Simulation summary

- C₂₄H₁₅F₆O₈PS₈ (#2): SevenNet-l3i5+D3(BJ) (machine-learned potential) (remark: doubtful: the cell isn't fully relaxed) volume of the unit cell 702.3 Å³, number of formula units Z 1, volume per atom 11.33 Å³
- HfTiN (#31): GGA-PBE volume of the unit cell (6 atoms) 83.88 Å³, volume per atom 13.98 Å³
- chalcopyrite magnesium silicon phosphide: r²SCAN0 volume of the unit cell 330.2 Å³, number of atoms in the cell 16, volume per atom 20.64 Å³
- ZnHgI₄ (#115): vdW-DF2 volume of the unit cell 251.5 Å³, number of atoms in the cell 6
- PbHf₅C₃Ge₃ (#156): PET-MAD-S 1.6 (machine-learned potential) volume of the unit cell 244.3 Å³, number of atoms in the cell 12
- Y₃Ga₂Al₃N₈ (#8): PET-OMAD-S (machine-learned potential) volume of the unit cell 349.0 Å³, number of formula units Z 2
- CsGaCl₃ (#2): GGA-PBEsol volume of the unit cell 339.9 Å³, number of atoms in the cell 10
- HgAl₅ (#10): GGA-PBE volume of the unit cell 107.9 Å³, number of formula units Z 1